Computed values

Within PET-OMAD-S (machine-learned potential), B19 Mg0.5Cd0.5 (MgCd) is found to have a mean linear thermal expansion coefficient at 300 K of 24.85 10⁻⁶/K, a mean Grüneisen parameter at 300 K of 1.897, a heat capacity at constant pressure at 300 K of 49.92 J/(mol K) and an entropy at 298.15 K of 80.24 J/(mol K). Experiment gives MgCd (Pmma) a heat capacity of 12.35 cal/(mol K) for MgCd (298 K). TaW7 [#229] was studied in PET-OMAD-S (machine-learned potential), where its mean linear thermal expansion coefficient at 300 K equals 5.132 10⁻⁶/K, its mean Grüneisen parameter at 300 K equals 1.733, its heat capacity at constant pressure at 300 K equals 191.92 J/(mol K) and its entropy at 298.15 K equals 271.20 J/(mol K). PbSO4 [Cmcm] (element: Pb) was studied in r2SCAN, harmonic, where its ratio of the lowest phonon gap's upper edge to its lower (1 if there is no gap) by r2SCAN equals 1.78, its zero-point energy by r2SCAN equals 81.3 meV per atom, its vibrational entropy at 298 K by r2SCAN equals 150.6 J/(mol K), its mean frequency of Pb's vibrations by r2SCAN equals 70 cm⁻¹ and its mean force constant of Pb by r2SCAN equals 81 N/m. When PbSO4 (orthorhombic, Pnma) is measured, the standard entropy is 149 J/(mol K). Within harmonic phonons (r2SCAN+U, with PBE+U's Born charges), MnSb2O6 [P-31m] is found to have a mean phonon frequency by r2SCAN+U of 386 cm⁻¹, a top of the phonon spectrum by r2SCAN+U of 690 cm⁻¹, a zero-point energy by r2SCAN+U of 71.8 meV per atom and a harmonic heat capacity at 298 K by r2SCAN+U of 164.7 J/(mol K).